When Sr2LaYSe4 (P2/m) is calculated with r2SCAN+rVV10, the C11 is 110 GPa, the C12 is 31.3 GPa, the C13 is 46.4 GPa, the C22 is 109 GPa, the C23 is 46.3 GPa and the C33 is 94.7 GPa.
When LaMg2NiAl (P4/mmm) is calculated with DFT (r2SCAN), the C11 is 153 GPa, the C12 is 9.9 GPa, the C13 is 16.1 GPa, the C33 is 172 GPa, the C44 is 34.2 GPa and the C66 is 27.4 GPa.
We ran r2SCAN+U on LiFeSi2O6 (P21/c) and found that its C11 is 218 GPa, its C12 is 81.7 GPa, its C13 is 39.3 GPa, its C22 is 170 GPa, its C23 is 44.9 GPa and its C33 is 160 GPa.
We ran DFT (r2SCAN) on YTaC2 (R-3m) and found that its C11 is 434 GPa, its C12 is 103 GPa, its C13 is 117 GPa, its C33 is 445 GPa, its C44 is 170 GPa and its C14 is 20.4 GPa.
When Sc4GaC2As (P-6m2) is calculated with DFT (r2SCAN), the C11 is 196 GPa, the C12 is 69.2 GPa, the C13 is 46.0 GPa, the C33 is 220 GPa and the C44 is 61.7 GPa.
When DyCoC2 (Amm2) is calculated with DFT (r2SCAN), the C11 is 240 GPa, the C12 is 83.6 GPa, the C13 is 103 GPa, the C22 is 415 GPa, the C23 is 179 GPa and the C33 is 346 GPa.
When C4H12F6N10Si (P-1) is calculated with r2SCAN+rVV10, the C44 is 19.6 GPa, the C55 is 17.3 GPa, the C66 is 14.5 GPa, the C14 is 16.6 GPa, the C15 is -8.0 GPa and the C16 is -5.2 GPa.
We ran DFT (r2SCAN) on Sr2Rh2Sb (C2/c) and found that its C46 is 6.2 GPa.
We ran DFT (r2SCAN) on BaMgIn2Ga2 (P-3m1) (remark: elastically unstable) and found that its C11 is 47.5 GPa, its C12 is 43.7 GPa, its C13 is 23.8 GPa, its C33 is 66.2 GPa, its C44 is 18.2 GPa and its C14 is 8.5 GPa.
When CaMn2Si4O12 (P1) is calculated with r2SCAN+U, the C24 is 20.4 GPa, the C25 is 2.9 GPa, the C26 is 11.0 GPa, the C34 is 30.3 GPa, the C35 is 7.4 GPa and the C36 is 2.3 GPa.
We ran r2SCAN+rVV10 on chalcopyrite ZnGeSb2 (I-42d) and found that its C11 is 84.7 GPa, its C12 is 40.8 GPa, its C13 is 40.8 GPa, its C33 is 84.8 GPa, its C44 is 41.6 GPa and its C66 is 41.5 GPa.
We ran DFT (r2SCAN) on MgZr2Zn2 (P4/mbm) and found that its C11 is 147 GPa, its C12 is 53.5 GPa, its C13 is 86.6 GPa, its C33 is 123 GPa, its C44 is 87.8 GPa and its C66 is 64.3 GPa.